LaFe3Si2 (space group #74); GGA-PBE; D_calc 6.77 g/cm3; energy above the convex hull of competing phases 84 meV atom⁻¹; cohesive energy per atom 5.10 eV/atom; density of states at the Fermi level 0.91 per eV per atom
CuAgSn (space group #62); r²SCAN; D_calc 8.68 g/cm3; cohesive energy per atom 3.28 eV/atom; density of states at the Fermi level 0.287 per eV per atom
TlLaCd3Se5 (space group #156); r²SCAN+rVV10; D_calc 6.01 g/cm3; energy above the convex hull of competing phases 9 meV atom⁻¹; cohesive energy per atom 3.49 eV/atom
Ag3AsCl6 (space group #4); r²SCAN; D_calc 4.02 g/cm3; energy above the convex hull of competing phases 21 meV atom⁻¹; cohesive energy per atom 2.63 eV/atom
La3Os2Cu2Br2 (space group P3m1); GGA-PBE; D_calc 7.05 g/cm3; energy above the convex hull of competing phases 61 meV atom⁻¹; cohesive energy per atom 5.07 eV/atom; density of states at the Fermi level 0.94 per eV per atom
ZrN (space group #129); r²SCAN; D_calc 7.65 g/cm3; cohesive energy per atom 6.26 eV/atom; density of states at the Fermi level 0.50 per eV per atom [observed: ZrN (cubic, Fm-3m): density = 7.09 g/cm³ (298 K), cohesive energy = 7.51 eV per atom (atomization energy from thermochemical data at 298 K)]
LaPd2Al3 (space group P6/mmm); r²SCAN; D_calc 6.44 g/cm3; energy above the convex hull of competing phases -41 meV atom⁻¹; cohesive energy per atom 4.70 eV/atom; density of states at the Fermi level 0.42 per eV per atom
Sn2NBr (space group #15); optB86b-vdW; D_calc 5.62 g/cm3; energy above the convex hull of competing phases 76 meV atom⁻¹
wurtzite MgSe (space group P63mc); GGA-PBEsol; D_calc 3.280 g/cm3; mean distance to the closest neighbouring atom 2.569 angstrom; unit-cell edge length a 4.219 angstrom; cell parameter along the c axis 6.782 angstrom; average of the 4 shortest interatomic distances from the Se site 2.571 angstrom [observed: a = 4.145, c = 6.723 Å (hexagonal); MgSe (rock salt, Fm-3m): density = 4.21 g/cm³]
Li2Mn3GaO8 (space group #12); r²SCAN+U; D_calc 4.47 g/cm3
ScCo2Ge2 (space group #139); r²SCAN; D_calc 7.02 g/cm3; energy above the convex hull of competing phases 12 meV atom⁻¹; cohesive energy per atom 4.70 eV/atom; density of states at the Fermi level 0.41 per eV per atom
Ti4AlAs (space group #97); r²SCAN; D_calc 4.99 g/cm3; energy above the convex hull of competing phases 59 meV atom⁻¹; cohesive energy per atom 4.78 eV/atom; density of states at the Fermi level 0.43 per eV per atom
Pt2AuBi2Te2 (space group #160); DFT-LDA; D_calc 12.50 g/cm3; density of states at the Fermi level 0.44 per eV per atom
Bi2ScO4Cl (space group #123); r²SCAN+rVV10; D_calc 7.53 g/cm3; energy above the convex hull of competing phases 8 meV atom⁻¹; cohesive energy per atom 4.96 eV/atom
CaAuBi (space group F-43m); r²SCAN+rVV10; D_calc 9.15 g/cm3; energy above the convex hull of competing phases -94 meV atom⁻¹; cohesive energy per atom 3.65 eV/atom; density of states at the Fermi level 0.09 per eV per atom
YZrNbN3 (space group #156); GGA-PBEsol; D_calc 7.29 g/cm3; density of states at the Fermi level 0.31 per eV per atom
RbTaSe3 (space group P63mc); r²SCAN+rVV10; D_calc 5.83 g/cm3; energy above the convex hull of competing phases 9 meV atom⁻¹; cohesive energy per atom 4.55 eV/atom
Zn(IO3)2 (space group #4); r²SCAN; D_calc 5.15 g/cm3; energy above the convex hull of competing phases -88 meV atom⁻¹; cohesive energy per atom 2.96 eV/atom [observed: Zn(IO3)2 (phase not stated): density = 5.063 g/cm³ (278 K)]
cubic double perovskite Sr2AlTaO6; GGA-PBE; D_calc 6.57 g/cm3; energy above the convex hull of competing phases -26 meV atom⁻¹; cohesive energy per atom 6.41 eV/atom
ZnMn4O8 (space group Cm); r²SCAN+U; D_calc 5.07 g/cm3; energy above the convex hull of competing phases 11 meV atom⁻¹
ordered InTe0.5S0.5 (space group #166); r²SCAN; D_calc 6.18 g/cm3; energy above the convex hull of competing phases 168 meV atom⁻¹; cohesive energy per atom 2.93 eV/atom; density of states at the Fermi level 0.50 per eV per atom
CsLiPb2Te3 (space group R3m); r²SCAN; D_calc 6.08 g/cm3; energy above the convex hull of competing phases 18 meV atom⁻¹; cohesive energy per atom 2.91 eV/atom
Ni2TaGa (space group Fm-3m); GGA-PBE; D_calc 11.42 g/cm3; energy above the convex hull of competing phases 5 meV atom⁻¹; cohesive energy per atom 5.42 eV/atom; density of states at the Fermi level 0.52 per eV per atom
K2PtSb2 (space group #63); r²SCAN; D_calc 5.25 g/cm3; energy above the convex hull of competing phases 45 meV atom⁻¹; cohesive energy per atom 3.04 eV/atom; density of states at the Fermi level 0.61 per eV per atom